DFT results

| formula | space group | theory | result | expt. |
|---|---|---|---|---|
| LaMgPtZn2 | Imm2, orthorhombic | r2SCAN meta-GGA | quadrupole coupling size (Mg) 4.16 MHz; highest NQR line (Mg) 1.12 MHz | - |
| tavorite lithium vanadium fluorophosphate | - | r2SCAN+U | energy of formation -2.74 eV per atom | - |
| Sc2AsS | P63/mmc, hexagonal | r2SCAN meta-GGA | electrons per atom (filled shells, Sc 3d) 1.9; band centre from the Fermi level (filled shells, Sc 3d) -3.16 eV; electrons per atom (filled shells, As 4s) 1.6; band centre from the Fermi level (filled shells, As 4s) -11.56 eV; electrons per atom (filled shells, As 4p) 4.1; band centre from the Fermi level (filled shells, As 4p) -3.39 eV | - |
| La2C | Cmce, orthorhombic | r2SCAN+rVV10 | states at the Fermi level 0.60 per eV per atom | - |
| FeRhPdCu | F-43m | r2SCAN meta-GGA | electrons per atom (filled shells, Fe 3d) 6.4; band centre from the Fermi level (filled shells, Fe 3d) -3.59 eV; electrons per atom (filled shells, Rh 4d) 8.5; band centre from the Fermi level (filled shells, Rh 4d) -2.37 eV; electrons per atom (filled shells, Pd 4d) 9.3; band centre from the Fermi level (filled shells, Pd 4d) -3.31 eV | - |
| CsPuNbO6 | Imma | r2SCAN meta-GGA | energy of formation -2.68 eV per atom | - |
| FeCo3Ga4 | Im-3m, cubic | r2SCAN meta-GGA | energy of formation -0.13 eV per atom | - |
| Mg2Rh3Al5 | C2/c | r2SCAN meta-GGA | width of hyperbolic range 0.00 eV; mean interband ε2 from 800 to 2500 nm 42 | - |
| CaNi4Cu | P-6m2, hexagonal | r2SCAN meta-GGA | states at the Fermi level 0.67 per eV per atom | - |
| ScMg6Ti2C | P-3m1, trigonal | r2SCAN meta-GGA | density 2.51 g/cm³; energy above competing phases 29 meV/atom; cohesive energy 3.34 eV/atom; states at Fermi level 0.51 per eV per atom | - |
| C24H22Cl6N6O4Zn | C2, monoclinic | r2SCAN+rVV10 | hole mass (along b) 14 m_e; hole mass (at 14° from a) 44 m_e | - |
| defect chalcopyrite cadmium gallium selenide | - | r2SCAN+rVV10 | theoretical least direct gap 1.96 eV | smallest direct gap = 2.41 eV (optical absorption) |